Simulation summary

Compound, Space group, Case, Method, Remark, Result
MnVF5, C2/c, -, r²SCAN+U, -, volume 13.1 Å³/atom
trigonal Ag₂FeKO₈V₂, "P3̄, No. 147", -, r²SCAN+U, -, mean Bader basin volume (K) 19.0 Å³; mean Bader basin volume (Ag) 18.5 Å³; mean Bader basin volume (Fe) 7.5 Å³; mean Bader basin volume (V) 7.3 Å³; mean Bader basin volume (O) 13.9 Å³
BaPtSi, P213, -, r²SCAN with spin–orbit coupling, "The undoped crystal's own electrons and holes change the coefficient by 10 μV/K or more up to 10²¹ per cm³ at 300 K, up to 10²¹ at 600 K and up to 10²¹ at 900 K, and the second set's often at heavier doping and lower temperature too. Those values hang on the overlap, and on giving electrons and holes the same relaxation time. HSE06 gives these bands no gap", undoped conductivity over relaxation time (300 K) 110 ×10¹⁸ per Ω m s; undoped conductivity over relaxation time (600 K) 110 ×10¹⁸ per Ω m s; undoped conductivity over relaxation time (900 K) 110 ×10¹⁸ per Ω m s
RhSbS3, Pnma, "Rh on Sb's site, in the growth that favours it most", r²SCAN with HSE06 band edges, -, formation energy with Fermi level in mid gap 1.26 eV
YPtAg2, I4/mmm, -, DFT-r2SCAN, -, absorption of a small sphere in water (400 to 700 nm) 13 μm²/μm³; absorption of a small sphere in water (700 to 1350 nm) 7.9 μm²/μm³
Chevrel-phase CeMo₆Se₈, -, -, DFT-r2SCAN, -, site moments (Ce) 1.00 μB
triclinic Al₁₂Fe₇, "P1̄, No. 2", -, DFT-r2SCAN, -, density 4.63 g/cm³; energy above competing phases 23 meV/atom; cohesive energy 4.22 eV/atom; states at Fermi level 0.38 per eV per atom
monoclinic Sc₂S₃ (scandium(III) sulfide), "C2/c, No. 15", "neutral vacancy on the Sc sublattice (V_Sc) (site 2 of 2), 30-atom cell", DFT-r2SCAN, -, mean outward shift of the defect site's first shell of neighbours 0.043 Å; largest shift of a host atom 0.104 Å
orthorhombic YF₃ (010)/cubic Cs₂GeF₆ (110) interface, -, -, r²SCAN+rVV10, -, work of separation 0.393 J/m²; shortest distance across 2.42 Å; interface dipole 1.29 eV
monoclinic C₄IrSr₃, "C2/m, No. 12", -, DFT-r2SCAN, -, elastic constant (C46) 8.5 GPa
orthorhombic CsErSe₃Zn, "Cmcm, No. 63", "Al incorporated on the Zn sublattice (Al_Zn), in the growth that favours it most", r²SCAN+rVV10 with HSE06 band edges, further charges may be stable, formation energy with Fermi level at valence band top (charge +1) -1.49 eV; formation energy with Fermi level at valence band top (charge -1) 4.10 eV
BaHfP2, R-3m, -, DFT-r2SCAN, -, volume 24.6 Å³/atom
monoclinic ordered MgS₀.₂₅Te₀.₇₅, "Cm, No. 8", +2% biaxial strain in the (001) plane, DFT-HSE06, -, calculated band gap 2.63 eV
tetragonal RbReO₄ (rubidium perrhenate), "I4₁/a, No. 88", -, DFT-r2SCAN, -, rms displacement along one axis at 0 K (Rb) 0.053 Å; rms displacement along one axis at 0 K (Re) 0.039 Å; rms displacement along one axis at 0 K (O) 0.073 Å
K2LiAs, R3m, -, DFT-HSE06, -, lowest optical phonon at the zone centre (negative if imaginary) 103.6 cm⁻¹
amorphous Ti65Hf25Y10 oxide, -, -, r²SCAN+rVV10, a learned potential made the glass, mean Born charge (Hf) 5.34 e; mean Born charge (O) -2.56 e; mean Born charge (Ti) 4.99 e; mean Born charge (Y) 4.19 e